α-titanium (Ti), +3% shear, axes [11-20] and [1-100] | PBEsol+DMFT | coefficient of the T-linear term in the electronic heat capacity: 2.855 mJ/(mol K²); vs measured: unstrained Ti (hcp, P63/mmc): Sommerfeld coefficient = 3.35 mJ/(mol K²) (specific heat)
Ba2TaSe2S2 (I4/mmm, #139) | r2SCAN+rVV10 | E_hull: 16 meV atom⁻¹ | E_coh: 5.37 eV per atom | DOS at the Fermi level: 0.26 per eV per atom | bare linear specific-heat coefficient γ_b: 4.27 mJ/(mol K²) | ρ: 5.96 g cm⁻³ | formation energy E_f calculated with spin–orbit coupling (SOC): -1.895 eV per atom
Mg-Y-Cu compound MgYCu2 (P6_3/mmc, #194) | PET-OMAD-S (machine-learned potential) | lowest Γ-point phonon frequency excluding acoustic modes (imaginary reported as negative): 81.16 cm⁻¹ | α_V/3 (300 K): 15.97 ppm/°C | Grüneisen coefficient at a temperature of 300 K: 1.623 | molar heat capacity at constant pressure and 300 K: 97.20 J/(mol K) | absolute entropy at 298.15 K: 143.64 J/(mol K)
Ba-Mg-Ga-Sn compound Ba2Mg4GaSn3 (P-4m2, #115) | DFT (r2SCAN) | E_hull: 16 meV atom⁻¹ | E_coh: 2.88 eV per atom | DOS at the Fermi level: 0.44 per eV per atom | bare linear specific-heat coefficient γ_b: 10.3 mJ/(mol K²) | ρ: 4.65 g cm⁻³ | formation energy E_f calculated with spin–orbit coupling (SOC): -0.524 eV per atom